- ordered Ba0.5Ca0.5Te [Pmmn]: DFT-HSE06 calculated band gap 2.21 eV
- sinoite (disilicon dinitride oxide): RS-DDH calculated band gap 7.67 eV